Calculated properties

Crystal	Symmetry	Theory	Result
kotulskite (PdTe)	P63/mmc	DFT-PBE	unit cell volume (Z = 2) 89.07 Å³; volume per atom 22.27 Å³
SiS2	Pnnm	optB88-vdW	conventional cell volume 106.2 Å³; number of atoms in the cell 6; volume per atom 17.71 Å³
Al4CaAs4S	Pmn21	DFT-r2SCAN	unit cell volume (Z = 8) 1841 Å³
ordered Hf0.25Ti0.75Si0.75Ge0.25	Pm	WC	unit cell volume 124.1 Å³; number of atoms in the cell 8; volume per atom 15.51 Å³
zincblende BAs	-	DFT-PBEsol	conventional cell volume 109.1 Å³; number of atoms in the cell 8
ordered Mg1.5Zn0.5InPN4	P1	PET-OMat-S (machine-learned potential)	conventional cell volume (16 atoms) 194.1 Å³
Al3LaCa2	Cmcm	DFT-PBE	cell volume (Z = 4) 681.1 Å³; volume per atom 28.38 Å³
Y8IrAu2	C2/m	DFT-r2SCAN	unit cell volume (Z = 2) 588.3 Å³; volume per atom 26.74 Å³
alpha-GaPO4	P3121	DFT-r2SCAN	volume of the conventional unit cell (18 atoms) 230.8 Å³
AlIn2Sb3	P-3m1	DFT-PBEsol	volume of the conventional unit cell 156.3 Å³; number of formula units Z 1; volume per atom 26.05 Å³
Ti3VWN5	R3m	DFT-r2SCAN	volume of the unit cell (hexagonal axes) 283.9 Å³; number of atoms in the cell 30
Ir2MoRuSi8	P2/m	DFT-PBEsol	cell volume V 177.8 Å³; number of formula units Z 1; volume per atom 14.82 Å³
Cu6RhIr	P-6m2	DFT-PBEsol	conventional cell volume 96.62 Å³; number of formula units Z 1
Rb4H2O2BrCl	Pm	HSEsol	volume of the unit cell (Z = 1) 245.2 Å³
Cd2LiP2	I4/mmm	DFT-PBE	volume of the conventional unit cell 216.9 Å³; number of atoms in the cell 10
Pt2CoMgB	P4/mmm	PET-OMat-S (machine-learned potential)	unit cell volume 67.71 Å³; number of formula units Z 1